Within optPBE-vdW, Zn₂HgSe₂Te (No. 8) is found to have a unit cell volume (Z = 2) of 337.2 Å³.
BaRu₂O₆ (No. 162) was studied in r²SCAN, where its unit cell volume (Z = 1) equals 134.4 Å³.
Within PET-MAD-S 1.6 (machine-learned potential), Na₂HgGeS₄ (No. 42) is found to have a volume of the conventional unit cell of 807.6 Å³ and a number of formula units Z of 4.
YOsI (No. 164) was studied in r2SCAN+rVV10, where its unit cell volume (Z = 2) equals 174.2 Å³.
Within rev-vdW-DF2, GeP (No. 164) is found to have a volume of the conventional unit cell of 81.59 Å³ and a number of formula units Z of 2.
Hg₁₀TcSiSe₄S₈ (No. 1) was studied in r2SCAN+rVV10, where its conventional cell volume (24 atoms) equals 614.4 Å³ and its volume per atom equals 25.60 Å³.
Within PBEsol+D3(BJ), KRbMg₂Ag₂Te₄ (No. 21) is found to have a volume of the unit cell of 562.6 Å³ and a number of atoms in the cell of 20.
Within r2SCAN+U, ZnAlCrO₄ (No. 74) is found to have a conventional cell volume of 276.4 Å³ and a number of formula units Z of 4.
Na₂DyCl₅ (No. 14) was studied in r2SCAN+rVV10, where its cell volume V equals 845.4 Å³ and its number of atoms in the cell equals 32.
Within PBEsol, IrNi₄ (No. 71) is found to have a unit cell volume of 112.2 Å³ and a number of atoms in the cell of 10.
CoMnI₄ (No. 17) was studied in r2SCAN+U, where its unit cell volume (Z = 2) equals 484.4 Å³ and its volume per atom equals 40.37 Å³.
Within LDA, half-Heusler ZrNiSn (No. 216) is found to have a unit-cell volume (Z = 4) of 216.7 Å³.